Simulation summary

When tetragonal V$_8$N (P4$_2$/mnm) is calculated with PET-OMAD-S (machine-learned potential), the unit cell volume (Z = 2) is 218.1 Å³ and the volume per atom is 12.12 Å³. When Ru2Cu (P4/mmm) is calculated with SevenNet-l3i5 (machine-learned potential), the unit cell volume (Z = 1) is 48.78 Å³.